Simulation summary

Pb5SnTe6 (#12); LDA; m_h* (harmonic average over directions) 0.108 m_e
C9H6FNO2 (P21/c); r2SCAN+rVV10; mean C Bader volume 9.3 Å³; mean H Bader volume 4.9 Å³; mean O Bader volume 17.6 Å³; mean N Bader volume 13.7 Å³; mean F Bader volume 15.8 Å³
CrFeAl12 (#38); r2SCAN; calculated E_g 0.00 eV
Sc(NH3)2Br3 (#2); r2SCAN+rVV10; calculated E_g 3.60 eV
MgZnSiS4 (#74); r2SCAN (remark: doubtful); mean high-frequency relative permittivity 6.289; isotropically averaged refractive index n(λ → ∞) 2.508
SnInO4 (#119); PET-OMat-S (machine-learned potential); mean atomic volume 15.1 Å^3/atom
Mg3Au4In4 (Immm); r2SCAN; per-atom electron population of the occupied Au(5d) states 9.7; Au 5d-band center vs. E_F (occupied states) -5.20 eV; per-atom electron population of the occupied In(5s) states 1.4; In 5s-band center vs. E_F (occupied states) -5.56 eV; per-atom electron population of the occupied In(5p) states 2.4; In 5p-band center vs. E_F (occupied states) -3.64 eV
La3Cu (#123); PBEsol; lowest ω_opt(Γ) (< 0 if imaginary) 49.16 cm⁻¹
Y3RuSn3 (#12), Mössbauer hyperfine parameters of 99Ru; r2SCAN; δ(Ru) relative to metallic Ru -0.37 mm/s; Ru quadrupole coupling constant 0.39 mm/s; EFG tensor eigenvalue V_zz for Ru 4.99 ×10²¹ V/m²; EFG asymmetry parameter η at the Ru site 0.01
Na2MoBr6 (#148); r2SCAN+U+rVV10; average vibrational frequency of the sodium atoms 147 cm⁻¹; average vibrational frequency of the molybdenum atoms 176 cm⁻¹; average vibrational frequency of the bromine atoms 106 cm⁻¹
BaSrLa2Pt8 (#71); PBEsol; lowest ω_opt(Γ) (< 0 if imaginary) 40.09 cm⁻¹
CuZnF4 (#15), (110) surface plane, outermost layer F, subsurface a half-occupied layer of Cu and F, from the bulk band edges; HSE06; surface IP 9.26 eV